cubic Cs2NaLaBr6 by DFT (PBEsol) => volume 37.8 Å³ per atom